r2SCAN meta-GGA gives CoAl3 (C2/m) a volume of the conventional unit cell of 456.0 Å³, a number of atoms in the cell of 32 and a volume per atom of 14.25 Å³. DFT (PBEsol) predicts that Pd₂RhSbTe₂ (Pnma, No. 62) has a volume of the conventional unit cell of 489.1 Å³ and a number of formula units Z of 4. r2SCAN meta-GGA gives MgAl₂SnN₄ (Pmn2₁, No. 31) a volume of the conventional unit cell of 192.3 Å³ and a number of formula units Z of 2. r2SCAN meta-GGA gives CsAuClF₂ (C2/m, No. 12) a volume of the conventional unit cell of 546.5 Å³ and a number of formula units Z of 4. optB86b-vdW gives V5Mo3 (P4/mmm) a volume of the conventional unit cell (Z = 1) of 111.5 Å³. DFT-LDA predicts that α-calcium metal has a volume of the conventional unit cell of 150.8 Å³ and a number of atoms in the cell of 4. DFT (PBEsol) gives Na2LiO3 (Cm) a volume of the conventional unit cell (Z = 4) of 302.2 Å³. DFT (PBEsol) predicts that WCu3Al2 (P63/mmc) has a volume of the conventional unit cell (12 atoms) of 157.2 Å³. WC predicts that Cu₇Si (Fm-3m, No. 225) has a volume of the conventional unit cell of 370.9 Å³ and a number of formula units Z of 4. MACE-MPA-0 (machine-learned potential) predicts that InGaTe₃ (R32, No. 155) has a volume of the conventional unit cell (hexagonal axes) of 918.8 Å³, a number of atoms in the cell of 30 and a volume per atom of 30.63 Å³. DFT (PBE) predicts that Fe₂Co₃ (I4/mmm, No. 139) has a volume of the conventional unit cell (Z = 2) of 113.7 Å³ and a volume per atom of 11.37 Å³. r2SCAN+D4 predicts that InAl2P2As (I-4m2) has a volume of the conventional unit cell of 272.2 Å³ and a number of formula units Z of 2. DFT (PBEsol) gives FeNi (Pm-3m, No. 221) a volume of the conventional unit cell (2 atoms) of 22.12 Å³ and a volume per atom of 11.06 Å³. r2SCAN+rVV10 predicts that AgAlTeSe (I2₁2₁2₁, No. 24) has a volume of the conventional unit cell (16 atoms) of 434.6 Å³ and a volume per atom of 27.16 Å³. r2SCAN+rVV10 predicts that AgCu₂AsO₄ (P-42c, No. 112) has a volume of the conventional unit cell of 198.9 Å³, a number of atoms in the cell of 16 and a volume per atom of 12.43 Å³. rev-vdW-DF2 gives Al₂B₂N₃P (Pmm2, No. 25) a volume of the conventional unit cell of 93.51 Å³ and a number of formula units Z of 1. PET-OMat-S (machine-learned potential) gives Si5C (P3m1) a volume of the conventional unit cell (6 atoms) of 101.1 Å³. r2SCAN+rVV10 predicts that GeSeS (P2₁/c, No. 14) has a volume of the conventional unit cell (Z = 4) of 312.7 Å³. r2SCAN-L predicts that Cd₄SSe₂Te (I-42m, No. 121) has a volume of the conventional unit cell of 477.1 Å³ and a number of atoms in the cell of 16. DFT (PBEsol) gives bismuth indate (Pnma, No. 62) a volume of the conventional unit cell of 273.2 Å³, a number of formula units Z of 4 and a volume per atom of 13.66 Å³. DFT (PBEsol) predicts that Sn₇SiC₄Ge₄ (Cm, No. 8) has a volume of the conventional unit cell of 657.5 Å³ and a number of formula units Z of 2. r2SCAN+rVV10 gives Tl4SnI6 (P4/mnc) a volume of the conventional unit cell of 842.6 Å³ and a number of formula units Z of 2. r2SCAN meta-GGA gives GdCrGe₃ (P6₃/mmc, No. 194) a volume of the conventional unit cell (10 atoms) of 186.4 Å³. r2SCAN meta-GGA gives double perovskite Sr₂CrSbO₆ (C2/m, No. 12) a volume of the conventional unit cell (20 atoms) of 244.7 Å³.